AuCrTe2 [P-3m1] / rSCAN (remark: another spin order may be lower) / total magnetic moment: 3.24 μB per formula unit
Ti4C3N [Pm-3m] / r2SCAN meta-GGA / total magnetic moment: 0.00 μB per formula unit
theta-CuAl2 [I4/mcm] / DFT (PBE) / total magnetic moment: 0.00 μB per formula unit
ZrRuP2 [Pmn21] / r²SCAN+rVV10 / total magnetic moment: 0.00 μB per formula unit
ScVMnOs [F-43m] / PBE+rVV10L (remark: doubtful; another spin order may be lower) / total magnetic moment: 0.67 μB per formula unit
TcNiPdSe6 [P312] / r²SCAN+rVV10 (remark: another spin order may be lower) / total magnetic moment: 2.39 μB per formula unit
SrGeTeO6 [P312] / HSE06 hybrid DFT / total magnetic moment: 0.00 μB per formula unit
LiSrPu2N4 [Cmcm] / r2SCAN meta-GGA / total magnetic moment: 0.00 μB per formula unit
Pr2H4Te [R-3m] / r2SCAN meta-GGA (remark: 4f moments left out) / total magnetic moment: 0.00 μB per formula unit
YZnPO [R-3m] / r2SCAN meta-GGA / total magnetic moment: 0.00 μB per formula unit
Os3IrB4 [P-6m2] / r2SCAN meta-GGA / total magnetic moment: 0.00 μB per formula unit
Sr8CuNiFe2Ge4O24 [P4mm] / r2SCAN meta-GGA (remark: the magnetic order is undecided) / total magnetic moment: 0.00 μB per formula unit
NbMo4N3 [C2/m] / DFT-LDA / total magnetic moment: 0.00 μB per formula unit
ScTiSi2 [Pbcm] / r2SCAN meta-GGA / total magnetic moment: 0.00 μB per formula unit
MgTiCl6 [R3] / r²SCAN+rVV10 / total magnetic moment: 0.00 μB per formula unit
KLi5Nb6O12 [P-3m1] / r2SCAN meta-GGA / total magnetic moment: 0.00 μB per formula unit
Mn2InAl [P4/mmm] / PBEsol+SOC (remark: doubtful: the cells may differ in a second way, such as a distortion that only some of them made, so their differences needn't come from the stated change; another spin order may be lower) / total magnetic moment: 4.84 μB per formula unit
gamma-Ni31Si12 / LAK / total magnetic moment: 0.00 μB per formula unit
CoNi2Ga2Ge [Amm2] / DFT (PBEsol) / total magnetic moment: 0.00 μB per formula unit
Ca3HgFe12Ti16O48 [R3] / r²SCAN+U (remark: the magnetic order is undecided) / total magnetic moment: 48.0 μB per formula unit
Na2Fe2OTe2 [I4/mmm] / EV93 (remark: another spin order may be lower) / total magnetic moment: 8.00 μB per formula unit
Ti2MoGe6 [C222] / r2SCAN meta-GGA / total magnetic moment: 0.00 μB per formula unit
NbMn2Ga [Fm-3m] / r²SCAN+SOC / total magnetic moment: 5.57 μB per formula unit
LiFeVO4 [Cmcm] / r2SCAN meta-GGA / total magnetic moment: 0.00 μB per formula unit
Co2FeGa [P4/mmm] / HSE06 hybrid DFT (remark: other calculations of this phase find no net moment) / total magnetic moment: 5.66 μB per formula unit
Pt3Co3Al2 [Pmmm] / HSE06 hybrid DFT (remark: another spin order may be lower) / total magnetic moment: 5.49 μB per formula unit
BaGd2NiO5 [Immm] / r²SCAN+U+rVV10 / total magnetic moment: 0.00 μB per formula unit
BaMnTeO6 [P312] / r2SCAN meta-GGA (remark: the magnetic order is undecided) / total magnetic moment: 3.00 μB per formula unit
cubic Heusler Ni2MnGa / WC / total magnetic moment: 3.96 μB per formula unit
LiGd2ZnAl2 [C2/m] / r2SCAN meta-GGA / total magnetic moment: 0.00 μB per formula unit
Ba2La3Cu4O10 [I4mm] / r2SCAN meta-GGA / total magnetic moment: 0.00 μB per formula unit
Cr3Ga [Fm-3m] / DFT-LDA / total magnetic moment: 2.81 μB per formula unit